Computed values

r2SCAN run on Ru2CoY3 in P4/mmm finished: energy above hull = 47 meV/atom, cohesive energy = 5.19 eV/atom, states at Fermi level = 0.47 per eV per atom, unenhanced Sommerfeld coefficient = 6.72 mJ/(mol K²), density = 7.48 g/cm³
r2SCAN+rVV10 run on Th3BSe2 in C2/m finished: energy above hull = 0.0 meV/atom, cohesive energy = 6.49 eV/atom, states at Fermi level = 0.38 per eV per atom, unenhanced Sommerfeld coefficient = 5.40 mJ/(mol K²), density = 9.55 g/cm³, formation energy with spin-orbit coupling = -1.361 eV/atom
r2SCAN run on BiScB2O6 in R-3 finished: isochoric heat capacity (50 K) = 29 J/(mol K), isochoric heat capacity (100 K) = 72 J/(mol K), isochoric heat capacity (200 K) = 130 J/(mol K), isochoric heat capacity (298 K) = 163 J/(mol K), isochoric heat capacity (600 K) = 214 J/(mol K), isochoric heat capacity (1000 K) = 234 J/(mol K)
r2SCAN run on Zn2La3Ge4 in C2/m finished: energy above hull = 0.0 meV/atom, cohesive energy = 4.17 eV/atom, states at Fermi level = 0.37 per eV per atom, unenhanced Sommerfeld coefficient = 7.83 mJ/(mol K²), density = 6.71 g/cm³
r2SCAN run on glassy Mn–Co–B (41 at.% Mn, 40 at.% Co and 19 at.% B) (remark: a learned potential made the glass) finished: vibrational entropy at 300 K = 3.16 k_B per atom, zero-point energy = 46.6 meV/atom
r2SCAN run on SnCaSe2 in R-3m finished: lowest optical phonon at the zone centre (negative if imaginary) = 50.43 cm⁻¹, mean linear thermal expansion coefficient at 300 K = 22.16 10⁻⁶/K, thermal expansion coefficient across the c axis at 300 K = 24.56 10⁻⁶/K, thermal expansion coefficient along the c axis at 300 K = 17.36 10⁻⁶/K, mean Grüneisen parameter at 300 K = 2.353, heat capacity at constant pressure at 300 K = 101.40 J/(mol K)
r2SCAN run on Nb2TaAs in I-4 finished: energy above hull = 21 meV/atom, cohesive energy = 6.38 eV/atom, states at Fermi level = 0.54 per eV per atom, unenhanced Sommerfeld coefficient = 5.12 mJ/(mol K²), density = 10.6 g/cm³, formation energy with spin-orbit coupling = -0.466 eV/atom
a learned potential, harmonic, on a structure that the potential relaxed and DFT didn't run on AlZr2 in P63/m finished: ratio of the lowest phonon gap's upper edge to its lower (1 if there is no gap) by a learned potential = 1.25, zero-point energy by a learned potential = 34.1 meV per atom, vibrational entropy at 298 K by a learned potential = 94.2 J/(mol K)
r2SCAN run on LaAgZn3 in P63/mmc finished: energy above hull = 93 meV/atom, cohesive energy = 2.49 eV/atom, states at Fermi level = 0.54 per eV per atom, unenhanced Sommerfeld coefficient = 6.40 mJ/(mol K²), density = 7.26 g/cm³
r2SCAN run on RuMn4Ta in F-43m finished: energy above hull = 160 meV/atom, cohesive energy = 4.53 eV/atom, states at Fermi level = 0.63 per eV per atom, unenhanced Sommerfeld coefficient = 8.82 mJ/(mol K²), density = 10.39 g/cm³, formation energy with spin-orbit coupling = 0.000 eV/atom
r2SCAN run on Fe3Ge in Pm-3n finished: energy above hull = 6 meV/atom, cohesive energy = 4.54 eV/atom, states at Fermi level = 0.33 per eV per atom, unenhanced Sommerfeld coefficient = 3.08 mJ/(mol K²), density = 8.04 g/cm³
PBEsol+DMFT run on Ni2PdVGe2 in P4mm finished: electronic heat capacity coefficient γ = 28.158 mJ/(mol K²)
r2SCAN+rVV10 run on Sn2KBr5 in I4/mcm finished: isochoric heat capacity (50 K) = 124.8 J/(mol K), isochoric heat capacity (100 K) = 173.6 J/(mol K), isochoric heat capacity (200 K) = 192.0 J/(mol K), isochoric heat capacity (298 K) = 196.0 J/(mol K), isochoric heat capacity (600 K) = 198.4 J/(mol K), isochoric heat capacity (1000 K) = 199.2 J/(mol K)
r2SCAN+rVV10 run on Sr2Au2Bi in P4/mbm finished: energy above hull = 77 meV/atom, cohesive energy = 3.61 eV/atom, states at Fermi level = 0.42 per eV per atom, unenhanced Sommerfeld coefficient = 5.00 mJ/(mol K²), density = 9.23 g/cm³, formation energy with spin-orbit coupling = -0.800 eV/atom
PBEsol+DMFT run on GaInCu4TiSc in P4/mmm finished: electronic heat capacity coefficient γ = 21.576 mJ/(mol K²)
r2SCAN+U run on Mg2TaVO6 in R3 finished: vibrational entropy (50 K) = 6 J/(mol K), vibrational entropy (100 K) = 30 J/(mol K), vibrational entropy (200 K) = 100 J/(mol K), vibrational entropy (298 K) = 166 J/(mol K), vibrational entropy (600 K) = 315 J/(mol K), vibrational entropy (1000 K) = 436 J/(mol K)
r2SCAN run on Sn3Ga4InBa2 in P-4m2 finished: energy above hull = 31 meV/atom, cohesive energy = 3.20 eV/atom, states at Fermi level = 0.28 per eV per atom, unenhanced Sommerfeld coefficient = 6.5 mJ/(mol K²), density = 6.27 g/cm³, formation energy with spin-orbit coupling = -0.444 eV/atom
r2SCAN run on σ-phase CoV2 finished: energy above hull = 27 meV/atom, cohesive energy = 4.82 eV/atom, states at Fermi level = 0.95 per eV per atom, unenhanced Sommerfeld coefficient = 6.72 mJ/(mol K²), density = 7.38 g/cm³
PET-OMAD-S (machine-learned potential) run on ordered CuIn0.5Al0.5Se2 in I-4 finished: lowest optical phonon at the zone centre (negative if imaginary) = 54.33 cm⁻¹, mean linear thermal expansion coefficient at 300 K = 6.690 10⁻⁶/K, mean Grüneisen parameter at 300 K = 0.754, heat capacity at constant pressure at 300 K = 94.36 J/(mol K), entropy at 298.15 K = 148.40 J/(mol K)
PBEsol+DMFT run on TaVCSe2 in P3m1, +1.5% biaxial strain parallel to (11-20) finished: electronic heat capacity coefficient γ = 2.950 mJ/(mol K²)
r2SCAN run on Ru5VTi4 in P4/mmm finished: energy above hull = 13 meV/atom, cohesive energy = 6.21 eV/atom, states at Fermi level = 0.34 per eV per atom, unenhanced Sommerfeld coefficient = 8.1 mJ/(mol K²), density = 8.74 g/cm³
r2SCAN+rVV10 run on Si-Ba-Al-O-N glass (cation ratio Si:Ba:Al = 66:18:16, N/(N+O) = 0.59) (remark: a learned potential made the glass) finished: vibrational entropy at 300 K = 1.76 k_B per atom, zero-point energy = 96.7 meV/atom
r2SCAN run on Al4FeY2Ge2 in I4/mmm finished: energy above hull = 0.0 meV/atom, cohesive energy = 4.48 eV/atom, states at Fermi level = 0.36 per eV per atom, unenhanced Sommerfeld coefficient = 7.74 mJ/(mol K²), density = 4.84 g/cm³
r2SCAN run on SrMgAu2 in R-3m finished: energy above hull = 17 meV/atom, cohesive energy = 3.30 eV/atom, states at Fermi level = 0.41 per eV per atom, unenhanced Sommerfeld coefficient = 3.88 mJ/(mol K²), density = 8.47 g/cm³, formation energy with spin-orbit coupling = -0.712 eV/atom
r2SCAN run on Sn2AuNi2Sb2 in R-3m finished: energy above hull = 61 meV/atom, cohesive energy = 3.61 eV/atom, states at Fermi level = 0.44 per eV per atom, unenhanced Sommerfeld coefficient = 7.35 mJ/(mol K²), density = 9.32 g/cm³, formation energy with spin-orbit coupling = -0.134 eV/atom
r2SCAN run on D024 Pd3Hf in P63/mmc finished: isochoric heat capacity (50 K) = 34.0 J/(mol K), isochoric heat capacity (100 K) = 71.6 J/(mol K), isochoric heat capacity (200 K) = 91.2 J/(mol K), isochoric heat capacity (298 K) = 96.0 J/(mol K), isochoric heat capacity (600 K) = 98.8 J/(mol K), isochoric heat capacity (1000 K) = 99.6 J/(mol K)
r2SCAN+rVV10 run on MnSbSe4 in C2/m finished: energy above hull = 39 meV/atom, cohesive energy = 3.27 eV/atom, states at Fermi level = 0.26 per eV per atom, unenhanced Sommerfeld coefficient = 3.72 mJ/(mol K²), density = 5.70 g/cm³, formation energy with spin-orbit coupling = -0.421 eV/atom
PBEsol+DMFT run on In2AuNi in P-3m1, (11-20) slab, 4.2 Å slab finished: electronic heat capacity coefficient γ = 6.512 mJ/(mol K²)
PBEsol+DMFT run on ordered TaVSi2As0.5P1.5 in I4mm finished: electronic heat capacity coefficient γ = 4.344 mJ/(mol K²)
r2SCAN run on AgSc2 in I4/mmm finished: energy above hull = 38 meV/atom, cohesive energy = 3.80 eV/atom, states at Fermi level = 0.82 per eV per atom, unenhanced Sommerfeld coefficient = 5.82 mJ/(mol K²), density = 5.07 g/cm³
PET-OMAD-S (machine-learned potential) run on TiBe5 in P6/mmm finished: entropy at 298.15 K = 74.52 J/(mol K)
PBEsol+DMFT run on Fe3B2 in P4/mbm, at 3 GPa finished: electronic heat capacity coefficient γ = 79.05 mJ/(mol K²)